{"formula": "hafnium tungsten niobium carbide (HfW2NbC4)", "sg": "Pmm2, no. 25", "xc": "WC", "cell volume V (Z = 1) [Å³]": 89.67, "volume per atom [Å³]": 11.21}
{"formula": "Cu2VTe4", "sg": "P-42m", "xc": "r2SCAN+D3(BJ)", "cell volume [Å³]": 192.1, "number of formula units Z": 1, "volume per atom [Å³]": 27.44}
{"formula": "In2S5", "sg": "C2/m", "xc": "r2SCAN+D3(BJ)", "conventional cell volume [Å³]": 330.3, "number of formula units Z": 2}
{"formula": "HfTi2Nb3C3N3", "sg": "Cm", "xc": "MACE-MPA-0 (machine-learned potential)", "unit cell volume [Å³]": 261.0, "number of atoms in the cell": 24, "volume per atom [Å³]": 10.88}
{"formula": "Cd6Ag2Ga", "sg": "P-3m1", "xc": "PBEsol", "volume of the unit cell (Z = 1) [Å³]": 174.6}
{"formula": "KSrCO3F", "sg": "P-6m2", "xc": "PET-MAD-S 1.6+D3(BJ) (machine-learned potential)", "unit cell volume [Å³]": 110.4, "number of formula units Z": 1}
{"formula": "ordered Sn1.5Ge0.5C", "sg": "I-4m2, no. 119", "xc": "HSE06", "cell volume V (12 atoms) [Å³]": 234.5, "volume per atom [Å³]": 19.54}
{"formula": "KLiGe2O5", "sg": "P21/c, no. 14", "xc": "HSE06", "unit cell volume [Å³]": 525.2, "number of atoms in the cell": 36, "volume per atom [Å³]": 14.59}
{"formula": "intermetallic Ta10AlZn", "sg": "C2/m, no. 12", "xc": "r2SCAN", "conventional cell volume (24 atoms) [Å³]": 420.9}
{"formula": "tungsten(IV) oxide (WO2)", "sg": "Fm-3m, no. 225", "xc": "SOGGA", "unit-cell volume [Å³]": 116.5, "number of atoms in the cell": 12}
{"formula": "chalcopyrite lithium indium ditelluride", "sg": "I-42d, no. 122", "xc": "BLYP", "unit-cell volume [Å³]": 579.8, "number of formula units Z": 4, "volume per atom [Å³]": 36.24}
{"formula": "Pt", "sg": "Fm-3m", "xc": "vdW-DF-C09", "unit cell volume [Å³]": 60.42, "number of atoms in the cell": 4}